Calculated properties

MACE-MPA-0+D3(BJ) (machine-learned potential) predicts that Bi1 In1 Se8 Ta2 in P2 has a cell volume V of 296.7 Å³ and a number of atoms in the cell of 12.
PET-MAD-S 1.6+D3(BJ) (machine-learned potential) gives Ag2 Mg1 Sn1 Te4 in Ama2 a cell volume V of 1056 Å³ and a number of formula units Z of 4.